First-principles data

Calculations on LaIrSbH$_2$ (P6$_3$/mmc) with r2SCAN meta-GGA yield a unit cell volume (Z = 2) of 157.2 Å³ and a volume per atom of 15.72 Å³. Calculations on Ta$_3$Co$_2$Cu (P4/mmm) with HSE06 hybrid DFT yield a unit cell volume (Z = 1) of 85.06 Å³. Calculations on Zr12O13 (C2) with r2SCAN meta-GGA yield a unit cell volume (Z = 2) of 629.0 Å³ and a volume per atom of 12.58 Å³. With DFT-LDA, we obtain for PbZrO$_3$ (Amm2) a unit cell volume of 139.5 Å³ and a number of formula units Z of 2. Calculations on WMoCSi (P3m1) with GGA-PBE yield a unit cell volume (4 atoms) of 50.66 Å³. Calculations on Mg$_3$Se$_2$Te (Cc) with GGA-PBEsol yield a unit cell volume (Z = 4) of 680.6 Å³. With GGA-PBEsol, we obtain for akimotoite (MgSiO$_3$) a unit cell volume (hexagonal axes) of 265.1 Å³ and a number of atoms in the cell of 30. With MACE-MPA-0 (machine-learned potential), we obtain for HfTi$_2$ (P$\bar{6}$m2) a unit cell volume of 55.45 Å³ and a number of formula units Z of 1. Calculations on Zn$_2$BiBr (R3m) with PBE+rVV10L yield a unit cell volume (hexagonal axes, Z = 3) of 377.1 Å³. With r²SCAN+D3, we obtain for rock-salt NaCl (Fm-3m) a unit cell volume of 171.4 Å³, a number of formula units Z of 4 and a volume per atom of 21.43 Å³. With r²SCANh, we obtain for Ag$_2$Ga$_2$TeS$_3$ (C2) a unit cell volume (16 atoms) of 376.0 Å³. Calculations on MoNi$_2$P$_3$ (P$\bar{6}$m2) with r2SCAN meta-GGA yield a unit cell volume of 78.18 Å³ and a number of atoms in the cell of 6. Calculations on CsIBrF (I4/mmm) with r²SCAN+rVV10 yield a unit cell volume of 550.6 Å³, a number of formula units Z of 4 and a volume per atom of 34.41 Å³. Calculations on MoP (P-6m2) with r2SCAN meta-GGA yield a unit cell volume (Z = 1) of 28.94 Å³. Calculations on TiFeNiZn (F$\bar{4}$3m) with PET-OMat-S (machine-learned potential) yield a unit cell volume (Z = 4) of 198.8 Å³ and a volume per atom of 12.42 Å³. With PET-OMat-S (machine-learned potential), we obtain for Ir$_4$Rh$_3$ (Fmmm) a unit cell volume of 400.6 Å³ and a number of atoms in the cell of 28. Calculations on RbNiBr$_3$ (P6$_3$/mmc) with GGA-PBE yield a unit cell volume of 306.5 Å³ and a number of atoms in the cell of 10. Calculations on SrMo$_2$O$_4$ (I4$_1$/amd) with r2SCAN meta-GGA yield a unit cell volume of 365.4 Å³ and a number of atoms in the cell of 28. Calculations on SnGe$_4$S$_2$Te$_3$ (Cm) with SevenNet-0 (machine-learned potential) (remark: doubtful: it relaxed to a cell whose proportions differ from the given one's by over 8%) yield a unit cell volume of 546.7 Å³ and a number of formula units Z of 2. Calculations on CmCH (C2/m) with r2SCAN meta-GGA yield a unit cell volume (12 atoms) of 166.3 Å³ and a volume per atom of 13.86 Å³. With SevenNet-l3i5 (machine-learned potential), we obtain for WRh$_3$ (Pmmn) a unit cell volume of 116.4 Å³ and a number of formula units Z of 2. Calculations on Cs$_2$TcF$_6$ (P$\bar{3}$m1) with PET-OMAD-S (machine-learned potential) yield a unit cell volume (9 atoms) of 165.9 Å³. With r2SCAN meta-GGA, we obtain for LaAlSi$_2$ (P$\bar{3}$m1) a unit cell volume (8 atoms) of 174.0 Å³. With GGA-PBE, we obtain for TlInClBr (P4mm) a unit cell volume of 126.4 Å³, a number of formula units Z of 1 and a volume per atom of 31.60 Å³.